DFT results

SrSbAsO6 [P312] was studied in r2SCAN meta-GGA, where its unit cell volume (9 atoms) equals 121.6 Å³.

Within r2SCAN+U+rVV10, MoCl2 [P-1] is found to have a cell volume V of 452.5 Å³ and a number of atoms in the cell of 18.

Au4CuIn2Sn [Pmm2] was studied in GGA-PBEsol, where its unit cell volume equals 155.0 Å³ and its number of formula units Z equals 1.

Within GGA-PBE, Rh3Cu [Pmmm] is found to have a unit-cell volume of 54.52 Å³ and a number of formula units Z of 1.

Li5Pd3H5 [P4/mmm] was studied in r2SCAN meta-GGA, where its cell volume V equals 129.3 Å³, its number of atoms in the cell equals 13 and its volume per atom equals 9.950 Å³.

AuIn [Fm-3m] was studied in PET-OMat-S (machine-learned potential), where its volume of the unit cell (Z = 4) equals 191.4 Å³.

InGaAlBAs4 [I-4] was studied in GGA-PBEsol, where its volume of the unit cell equals 339.9 Å³ and its number of atoms in the cell equals 16.

ScPt2Sn [P63/mmc] was studied in r2SCAN meta-GGA, where its cell volume (8 atoms) equals 149.1 Å³.

Within PBE+D3, L12 LaPb3 [Pm-3m] is found to have a unit cell volume (Z = 1) of 120.0 Å³.

Within N12, Zn3GeS4 [Pmm2] is found to have a unit cell volume (8 atoms) of 168.2 Å³.

Sb4SeTe5 [P2/m] was studied in rev-vdW-DF2, where its unit-cell volume (10 atoms) equals 318.1 Å³.

Within r2SCAN meta-GGA, Cd7(BO3)4 [P21/c] is found to have a cell volume V of 587.0 Å³ and a number of formula units Z of 2.